First-principles data

When Ca3Ta2O8 (I41/a) is calculated with r2SCAN, the mean longitudinal optical phonon energy is 68 meV.